{"compound": "La6ZnPbC2", "space_group": "#123", "method": "PBEsol", "volume of the unit cell [Å³]": 271.3, "number of atoms in the cell": 10}
{"compound": "Ta2ReN2", "space_group": "I4/mmm", "method": "r²SCAN", "volume of the conventional unit cell [Å³]": 114.9, "number of atoms in the cell": 10}
{"compound": "cubic dimagnesium germanide", "method": "r²SCAN", "unit cell volume (Z = 4) [Å³]": 258.1}
{"compound": "MgZrMn4", "space_group": "#216", "method": "PBEsol", "unit cell volume [Å³]": 316.4, "number of formula units Z": 4}
{"compound": "Sr2CaSbBr2Cl", "space_group": "#123", "method": "HISS", "cell volume [Å³]": 248.2, "number of atoms in the cell": 7, "volume per atom [Å³]": 35.46}
{"compound": "Sc3GaO6", "space_group": "R-3", "method": "r²SCAN", "volume of the unit cell (hexagonal axes, 60 atoms) [Å³]": 682.2}
{"compound": "AlInN2", "space_group": "#166", "method": "PBE", "volume of the unit cell (hexagonal axes, 12 atoms) [Å³]": 128.6, "volume per atom [Å³]": 10.71}
{"compound": "HfTaMoNb2C5", "space_group": "Imm2", "method": "PW91", "conventional cell volume [Å³]": 227.6, "number of formula units Z": 2}
{"compound": "Hf3Zr2Se10", "space_group": "P-3m1", "method": "PBE+D3(BJ)", "volume of the conventional unit cell [Å³]": 364.9, "number of formula units Z": 1}
{"compound": "CoPt2NiAl4", "space_group": "#107", "method": "SevenNet-l3i5 (machine-learned potential)", "cell volume V (Z = 2) [Å³]": 215.1, "volume per atom [Å³]": 13.44}
{"compound": "CsCl-type CaHg", "method": "r²SCAN", "conventional cell volume [Å³]": 52.94, "number of atoms in the cell": 2}
{"compound": "Fe2Co2PtNi7", "space_group": "Pmm2", "method": "PET-OMat-S (machine-learned potential)", "cell volume V [Å³]": 136.7, "number of atoms in the cell": 12}
{"compound": "inverse Heusler Fe2NiSi", "method": "PBEsol", "unit-cell volume [Å³]": 172.4, "number of atoms in the cell": 16}
{"compound": "CePt2Ge2", "space_group": "#129", "method": "r²SCAN", "unit cell volume (Z = 2) [Å³]": 191.0}
{"compound": "ScAlSe3", "space_group": "#36", "method": "rev-vdW-DF2", "volume of the unit cell (Z = 4) [Å³]": 471.4}
{"compound": "Pb2NbSnO6", "space_group": "#25", "method": "PBEsol", "cell volume V [Å³]": 138.3, "number of formula units Z": 1, "volume per atom [Å³]": 13.83}